Simulation summary

Formula	Symmetry	Functional	Remark	Result
LaMgAuP$_2$	P3m1, No. 156	r2SCAN	signs depend on the cell's orientation	piezoelectric matrix element d$_{15}$ (strain-charge form) -15.6 pC/N; piezoelectric matrix element d$_{22}$ (strain-charge form) 1.1 pC/N; piezoelectric matrix element d$_{31}$ (strain-charge form) -1.5 pC/N; piezoelectric matrix element d$_{33}$ (strain-charge form) 9.6 pC/N
ordered In$_{0.75}$Ga$_{0.25}$P	P$\bar{4}$3m, No. 215	r2SCAN	signs depend on the cell's orientation	piezoelectric matrix element d$_{14}$ (strain-charge form) -0.7 pC/N
NiIn2GeO6	R3	r²SCAN+U and HSE06	signs depend on the cell's orientation	piezoelectric matrix element d$_{11}$ (strain-charge form) -0.6 pC/N; piezoelectric matrix element d$_{14}$ (strain-charge form) 1.6 pC/N; piezoelectric matrix element d$_{15}$ (strain-charge form) -2.5 pC/N; piezoelectric matrix element d$_{22}$ (strain-charge form) 0.2 pC/N; piezoelectric matrix element d$_{31}$ (strain-charge form) 0.6 pC/N; piezoelectric matrix element d$_{33}$ (strain-charge form) -8.1 pC/N